Calculated properties

Q: What does PET-OMat-S (machine-learned potential) give for trigonal Hf$_{3}$Zn$_{2}$Ga [P-3m1, trigonal]?
A: The conventional cell volume is 109.0 Å³ and the number of atoms in the cell is 6.

Q: What does r2SCAN+rVV10 give for triclinic Pt$_{2}$NiPdO$_{8}$ [P-1, triclinic]?
A: The conventional cell volume (12 atoms) is 131.0 Å³.